First-principles data

formula, space group, theory, Im ε_inter at ħω = 3 eV, Im ε_inter at ħω = 5 eV
tetragonal HfNbSn, P4/nmm, r2SCAN, 17, 8.5